compound	symmetry	theory	remark	result
Hg3MgSe2Te2	Cmmm, No. 65	r2SCAN	-	unit cell volume 413.7 Å³; number of atoms in the cell 16
MnFe2Co3	P2/m	MEAM (force field)	-	unit cell volume 69.09 Å³; number of atoms in the cell 6
AsSe	Pbcn, No. 60	r²SCAN+D4	-	unit cell volume 1584 Å³; number of formula units Z 32; volume per atom 24.75 Å³
AgBiCdSe3	Imm2	r²SCAN+rVV10	-	unit cell volume (Z = 2) 286.8 Å³
As6Ga7Sb	R3m, No. 160	PBEsol	-	unit cell volume (hexagonal axes, 42 atoms) 987.4 Å³
CdNb2Ni3Sn3	I-4m2, No. 119	r2SCAN	-	unit cell volume 328.9 Å³; number of formula units Z 2; volume per atom 18.27 Å³
Bi3Sb2Te2	C2/m, No. 12	PET-OMAD-S (machine-learned potential)	-	unit cell volume (14 atoms) 475.2 Å³; volume per atom 33.95 Å³
HNSi	R3m, No. 160	r²SCAN+rVV10	-	unit cell volume (hexagonal axes, 9 atoms) 99.81 Å³
BeHg4Se3S2	Imm2	SG4	-	unit cell volume (20 atoms) 494.6 Å³
Gd4Mo4O11	Pbam, No. 55	r²SCAN+U	-	unit cell volume (76 atoms) 1031 Å³
WC-type MoN	P-6m2, No. 187	PET-OMat-S (machine-learned potential)	-	unit cell volume 20.35 Å³; number of formula units Z 1
Mg2PbSe2Te	Immm, No. 71	PBEsol	-	unit cell volume (Z = 2) 303.5 Å³; volume per atom 25.30 Å³
Hg2SeTe3Zn2	P3m1, No. 156	LDA	-	unit cell volume (8 atoms) 233.2 Å³
AgSe3	Im-3m	PBE	-	unit cell volume 173.1 Å³; number of formula units Z 2
Cu2GaInO4	P-3m1, No. 164	r²SCAN+D3(BJ)	-	unit cell volume 97.10 Å³; number of formula units Z 1
HgNbRh2	I4/mmm, No. 139	PBEsol	-	unit cell volume (8 atoms) 125.0 Å³
body-centered tetragonal In	-	MACE-MPA-0 (machine-learned potential)	doubtful: it relaxed to a cell whose proportions differ from the given one's by over 8%	unit cell volume 54.44 Å³; number of atoms in the cell 2; volume per atom 27.22 Å³
CdF2	Pbcn, No. 60	PBE	-	unit cell volume (Z = 4) 188.7 Å³
Ruddlesden-Popper Fe2O6Sr3	I4/mmm, No. 139	r2SCAN	-	unit cell volume 301.6 Å³; number of formula units Z 2; volume per atom 13.71 Å³
Ga2MoTi3	Cmmm, No. 65	r2SCAN	-	unit cell volume 187.4 Å³; number of formula units Z 2
Pu2Te6Tl3Y	C2/m, No. 12	r²SCAN+rVV10	-	unit cell volume 841.4 Å³; number of atoms in the cell 24
Bi4La2O6Te3	C2/m, No. 12	r²SCAN+rVV10	-	unit cell volume 620.4 Å³; number of atoms in the cell 30
CsO6SbW	Imma, No. 74	PET-MAD-S 1.6+D3(BJ) (machine-learned potential)	-	unit cell volume 545.4 Å³; number of formula units Z 4; volume per atom 15.15 Å³
AgAu2Pb	Fm-3m, No. 225	r²SCAN+rVV10	-	unit cell volume 319.5 Å³; number of formula units Z 4